Simulation summary

[r2SCAN+rVV10] Cu(100) (Fm-3m) grown on SrBi2Ta2O9(100) (Cmc21): minimum interfacial distance = 1.92 Å, interfacial dipole shift = -1.01 eV
[r2SCAN+rVV10] SmRh(110) (Pm-3m) grown on AlAs(110) (F-43m): minimum interfacial distance = 2.38 Å, interfacial dipole shift = -0.952 eV
[r2SCAN+rVV10] PrHg(111) (Pm-3m) grown on BeO(0001)A (P63mc): minimum interfacial distance = 2.46 Å, interfacial dipole shift = 0.08 eV
[r2SCAN+rVV10] Al5C3N(0001) (P63/mmc) grown on C(111) (Fd-3m): minimum interfacial distance = 1.88 Å
[r2SCAN+rVV10] Os(0001) (P63/mmc) grown on GeSe(100) (Pnma): minimum interfacial distance = 2.46 Å, interfacial dipole shift = 1.34 eV
[r2SCAN+rVV10] Cr3C(011) (Pnma) grown on Sc2Se3(001) (Fddd): minimum interfacial distance = 2.43 Å, interfacial dipole shift = 0.22 eV
[r2SCAN+rVV10] AgLaOS(001) (P4/nmm) grown on Sb2S3(100) (Pnma): minimum interfacial distance = 2.47 Å
[r2SCAN+rVV10] Hf5Si3(10-10) (P63/mcm) grown on Y2O3(110) (Ia-3): minimum interfacial distance = 2.07 Å, interfacial dipole shift = 3.02 eV
[r2SCAN+rVV10] MgAl2O4(100) (Fd-3m) grown on BaHfN2(001) (P4/nmm): minimum interfacial distance = 1.85 Å
[r2SCAN+rVV10] TaN(11-20) (P-6m2) grown on ZrS2(0001) (P-3m1): minimum interfacial distance = 2.44 Å, interfacial dipole shift = -0.73 eV
[r2SCAN+rVV10] Pt(100) (Fm-3m) grown on MgIn2S4(100) (Fd-3m): minimum interfacial distance = 2.24 Å, interfacial dipole shift = -0.207 eV
[r2SCAN+rVV10] R-3m NaErS2(10-14) on P41212 SiO2(001): minimum interfacial distance = 2.08 Å
[r2SCAN+rVV10] NbN(10-10) (P-6m2) grown on SiGe(110) (F-43m): minimum interfacial distance = 1.77 Å, interfacial dipole shift = 1.34 eV
[r2SCAN+rVV10] NiAs(10-10) (P63/mmc) grown on PbS(110) (Fm-3m): minimum interfacial distance = 2.30 Å, interfacial dipole shift = 0.90 eV
[r2SCAN+rVV10] HfRu(110) (Pm-3m) grown on CaSnO3(10-14) (R-3): minimum interfacial distance = 2.08 Å, interfacial dipole shift = 1.12 eV
[r2SCAN+rVV10] Ni3Se2(10-11) (R32) grown on Ba4As2O(001) (I4/mmm): minimum interfacial distance = 2.25 Å, interfacial dipole shift = 1.36 eV
[r2SCAN+rVV10] Pt(111) (Fm-3m) grown on ZrO2(111) (Fm-3m), fit 2: minimum interfacial distance = 2.08 Å, interfacial dipole shift = 0.961 eV
[r2SCAN+rVV10] Cu3VSe4(110) (P-43m) grown on InGaP2(112) (P-4m2) [zincblende (110)]: minimum interfacial distance = 2.19 Å
[r2SCAN+rVV10] YSe(100) (Fm-3m) grown on InN(10-10) (P63mc): minimum interfacial distance = 2.15 Å, interfacial dipole shift = -1.74 eV
[r2SCAN+rVV10] P-3m1 TiSe2(0001) on Fd-3m CoCr2O4(111): minimum interfacial distance = 1.94 Å, interfacial dipole shift = 0.24 eV
[r2SCAN+rVV10] NiMnSb(111) (F-43m) grown on BN(0001) (P63/mmc): minimum interfacial distance = 2.92 Å, interfacial dipole shift = 0.93 eV
[r2SCAN+rVV10] YNi2(111) (Fd-3m) grown on GeO2(101) (P42/mnm): minimum interfacial distance = 1.91 Å
[r2SCAN+rVV10] PdCoO2(01-12) (R-3m) grown on GaSb(110) (F-43m): minimum interfacial distance = 1.96 Å, interfacial dipole shift = 0.647 eV
[r2SCAN+rVV10] P63/mmc Hf3Al3C5(0001) on F-43m ZnSe(110): minimum interfacial distance = 2.37 Å, interfacial dipole shift = -1.47 eV